Calculated properties

Calculations on Er2NiSn6 [Cmmm] with r2SCAN meta-GGA yield a rigidity modulus of 45.0 GPa, a Young's modulus of 111 GPa, a ν of 0.24, a density ρ of 8.60 g/cm³, a bulk modulus of 70.4 GPa and a universal anisotropic index of 0.21.
With r2SCAN meta-GGA, we obtain for LaThCo4 [R3m] a rigidity modulus of 27 GPa and a Young's modulus of 73 GPa.